We ran r²SCAN on LaRhSi2 (Cmcm, no. 63) (remark: without LO-TO splitting) and found that its highest Γ-point phonon frequency is 361 1/cm. We ran r2SCAN+U on metastrengite (FePO4·2H2O) (remark: without LO-TO splitting) and found that its highest Γ-point phonon frequency is 3531 1/cm. When NbPt2 (Immm, no. 71) (+0.8% equibiaxial strain in (001)) is calculated with PET-MAD-S 1.6 (machine-learned potential) (remark: without LO-TO splitting), the highest Γ-point phonon frequency is 183 1/cm. We ran PET-OMat-S (machine-learned potential) on PrRhNiGeSb (P4/nmm, no. 129) (remark: without LO-TO splitting) and found that its highest Γ-point phonon frequency is 248 1/cm. We ran r2SCAN+rVV10 on Ba2TeS (P63/mmc, no. 194) (remark: without LO-TO splitting) and found that its highest Γ-point phonon frequency is 226 1/cm. When orthorhombic zinc monoarsenide is calculated with r²SCAN (remark: without LO-TO splitting), the highest Γ-point phonon frequency is 260 1/cm. When Ba8W3Re2O24 (R-3m, no. 166) is calculated with r²SCAN (remark: has imaginary modes; without LO-TO splitting), the highest Γ-point phonon frequency is 932 1/cm. When Pb(OH)I (Pnma) is calculated with r²SCAN (remark: without LO-TO splitting), the highest Γ-point phonon frequency is 3722 1/cm. When V2Si4O11 (P-1, no. 2) is calculated with r2SCAN+U (remark: without LO-TO splitting), the highest Γ-point phonon frequency is 1256 1/cm. When SrAg2Al (R3m, no. 160) is calculated with PBEsol (remark: without LO-TO splitting), the highest Γ-point phonon frequency is 255 1/cm. When MgCs2SiTeSe3 (Cm) is calculated with PBEsol (remark: without LO-TO splitting), the highest Γ-point phonon frequency is 397 1/cm. When MgCd3S4 (C2/m) (on the lattice of MgCd3Se4) is calculated with PET-OMat-S (machine-learned potential) (remark: without LO-TO splitting), the highest Γ-point phonon frequency is 284 1/cm.